We ran DFT (PBEsol) on Sn substituting for Al (site 3 of 7) in Al7 As1 P2 Sb4 [R3m, rhombohedral] (1 out of 28) and found that its theoretical occupied-unoccupied gap is 0.000 eV.